DFT results

When NaPt4As2 in P4_2/mnm, No. 136 is calculated with DFT (r2SCAN), the unit cell volume (14 atoms) is 242.2 Å³.
We ran r2SCAN+rVV10 on Li2BeO2 in Amm2, No. 38 and found that its unit cell volume (Z = 2) is 88.30 Å³ and its volume per atom is 8.830 Å³.
We ran r2SCAN+rVV10 on ilmenite-type MnGeO3 in R-3 and found that its unit cell volume (hexagonal axes) is 309.6 Å³ and its number of formula units Z is 6.
We ran PBE+D3 on trigonal CsNO3 and found that its unit-cell volume is 816.7 Å³ and its number of formula units Z is 9.
When AgTe in P-3m1 is calculated with r2SCAN+rVV10, the volume of the conventional unit cell is 109.4 Å³, the number of atoms in the cell is 4 and the volume per atom is 27.36 Å³.
When HfPt2Ag in P4/mmm, No. 123 is calculated with DFT (r2SCAN), the cell volume (Z = 1) is 67.88 Å³.
We ran HSE12 on Rh5Mg in Cmmm, No. 65 and found that its unit-cell volume (12 atoms) is 165.7 Å³.
When LaMnF6 in P2_1/c, No. 14 is calculated with r2SCAN+U, the unit cell volume (64 atoms) is 865.3 Å³.
We ran DFT (PBEsol) on K2LiCrH6 in P-3m1, No. 164 and found that its volume of the conventional unit cell (10 atoms) is 136.8 Å³.
When Mg3Sn2SiN6 in P31m, No. 157 is calculated with PET-OMat-S+D3(BJ) (machine-learned potential), the volume of the unit cell (Z = 1) is 153.7 Å³.
When Nb4MoWC2N4 in Cm is calculated with DFT (PBEsol), the unit cell volume is 253.8 Å³, the number of atoms in the cell is 24 and the volume per atom is 10.58 Å³.
We ran DFT (r2SCAN) on Ca3Y2O6 in C2/m, No. 12 and found that its volume of the unit cell (Z = 2) is 328.5 Å³ and its volume per atom is 14.93 Å³.
We ran DFT (PBEsol) on InGa5N3As3 in Pmm2, No. 25 and found that its unit cell volume (Z = 1) is 204.8 Å³.
When TlGa2F7 in I4/mmm is calculated with DFT (r2SCAN), the unit-cell volume is 246.4 Å³ and the number of atoms in the cell is 20.
When LuY2FeCo8 in R3m is calculated with DFT (PBEsol), the volume of the unit cell (hexagonal axes, 36 atoms) is 493.9 Å³ and the volume per atom is 13.72 Å³.
We ran SG4 on Na2KPS4 in I-42m, No. 121 and found that its conventional cell volume (Z = 2) is 395.8 Å³.
We ran DFT (r2SCAN) on Hf2TiN4 in Pnma, No. 62 and found that its cell volume V is 311.1 Å³ and its number of atoms in the cell is 28.
When Sc3SbTe2 in Immm is calculated with HISS+SOC, the unit cell volume is 301.6 Å³ and the number of formula units Z is 2.
When Si5Ge6C in P3m1, No. 156 is calculated with SOGGA, the unit cell volume is 235.1 Å³, the number of formula units Z is 1 and the volume per atom is 19.59 Å³.
When Cu2CdGeSTe3 in Cm, No. 8 is calculated with hybrid DFT (HSE06), the unit cell volume (16 atoms) is 423.4 Å³ and the volume per atom is 26.46 Å³.
We ran DFT (PBE) on CuAu-I ordered InGaAs2 in P-4m2 and found that its cell volume V (4 atoms) is 106.5 Å³.
We ran r2SCAN+rVV10 on In3SbSe3Te3 in Pm, No. 6 and found that its unit cell volume (Z = 1) is 285.9 Å³ and its volume per atom is 28.59 Å³.
When Cd4TeSe2S in P-42m is calculated with Stillinger-Weber (force field), the volume of the conventional unit cell is 227.4 Å³ and the number of formula units Z is 1.
We ran r2SCAN+rVV10 on PdRhTe3 in P6_3mc, No. 186 and found that its cell volume is 227.6 Å³ and its number of atoms in the cell is 10.
When Bi2MnSnS6 in Pmn2_1, No. 31 is calculated with r2SCAN+rVV10, the unit cell volume (Z = 2) is 459.2 Å³.
We ran DFT (r2SCAN) on CsRb4Ca2As3 in I4/mmm and found that its volume of the conventional unit cell (Z = 2) is 733.9 Å³ and its volume per atom is 36.69 Å³.
When SrMgO2 in P4/mmm is calculated with DFT (r2SCAN), the volume of the unit cell is 56.02 Å³ and the number of atoms in the cell is 4.
We ran DFT (r2SCAN) on IrGe in Pnma and found that its unit cell volume (8 atoms) is 125.3 Å³.
When Hf2Nb2C3 in C2/m, No. 12 is calculated with DFT (r2SCAN), the unit-cell volume (Z = 2) is 188.0 Å³ and the volume per atom is 13.43 Å³.
When SrMn2As2 in I4/mmm is calculated with DFT (r2SCAN), the cell volume (Z = 2) is 218.3 Å³ and the volume per atom is 21.83 Å³.
We ran hybrid DFT (HSE06) on L12 Co3Al and found that its cell volume is 47.71 Å³ and its number of formula units Z is 1.
When CdCrRh4Ga2 in P4/mmm, No. 123 is calculated with r2SCAN+rVV10, the unit cell volume is 112.5 Å³ and the number of atoms in the cell is 8.